Calculated properties

Calculations on SrPt₂S₄ (space group P2₁/m) with r2SCAN yield a calculated lowest direct bandgap including spin-orbit interaction of 1.43 eV.
Calculations on Rb4Pb9 (space group P21/m) with r2SCAN yield a calculated lowest direct bandgap including spin-orbit interaction of 0.64 eV.
With r2SCAN, we obtain for PbUO4 (space group C2/c) a calculated lowest direct bandgap including spin-orbit interaction of 1.87 eV.
With r2SCAN, we obtain for Na₃ReO₅ (space group P3₁21) a calculated lowest direct bandgap including spin-orbit interaction of 2.88 eV.
With r2SCAN+rVV10, we obtain for CsIn₂I₃ (space group C2/c) a calculated lowest direct bandgap including spin-orbit interaction of 2.20 eV.